r2SCAN+rVV10 predicts that Nd3ThN4 in Pm-3m, no. 221 has a conventional cell volume (Z = 1) of 135.8 Å³.

r2SCAN meta-GGA gives LaNiRhSi2 in P4/nmm, no. 129 a unit-cell volume of 166.9 Å³ and a number of atoms in the cell of 10.

r2SCAN meta-GGA gives La6AuIn in I4/mmm, no. 139 a conventional cell volume of 516.6 Å³, a number of formula units Z of 2 and a volume per atom of 32.29 Å³.

rev-vdW-DF2 gives Ru2Si in Fm-3m, no. 225 a volume of the unit cell (Z = 4) of 178.1 Å³.

r2SCAN meta-GGA predicts that Li2ZnO2 in Pna21, no. 33 has a cell volume of 186.0 Å³ and a number of formula units Z of 4.

MACE-MPA-0 (machine-learned potential) predicts that NaIBr2 in P63/mmc, no. 194 has a volume of the conventional unit cell (Z = 2) of 324.5 Å³.

PET-MAD-S 1.6 (machine-learned potential) gives Cu6Hf2TaAs6 in P-31m, no. 162 a volume of the unit cell (Z = 1) of 248.5 Å³.

r2SCAN meta-GGA predicts that TaMnCoAl in F-43m, no. 216 has a unit-cell volume (16 atoms) of 205.2 Å³.

DFT-LDA gives MnRuGe in P63/mmc a volume of the conventional unit cell (Z = 2) of 76.80 Å³ and a volume per atom of 12.80 Å³.

MACE-MPA-0 (machine-learned potential) predicts that CuNi5Sb2 in I4/mmm has a cell volume V (Z = 2) of 210.6 Å³ and a volume per atom of 13.16 Å³.

WC gives SrLa2ZrO6 in R-3 a cell volume V (hexagonal axes, Z = 3) of 475.7 Å³.

r2SCAN meta-GGA predicts that MgPd2In3 in Fd-3m, no. 227 has a volume of the unit cell of 1851 Å³, a number of atoms in the cell of 96 and a volume per atom of 19.28 Å³.

PET-MAD-S 1.6 (machine-learned potential) gives Cd3Zn3C2S2 in Cmm2, no. 35 a volume of the unit cell of 350.8 Å³, a number of formula units Z of 2 and a volume per atom of 17.54 Å³.

r2SCAN+rVV10 predicts that RbLi3Te2 in C2/m, no. 12 has a unit-cell volume of 676.1 Å³ and a number of formula units Z of 4.

DFT (PBE) gives ordered Al0.75In0.25P in P-43m, no. 215 a volume of the unit cell (8 atoms) of 176.7 Å³.

r2SCAN meta-GGA predicts that LaPtAl in Pnma, no. 62 has a cell volume of 261.2 Å³ and a number of formula units Z of 4.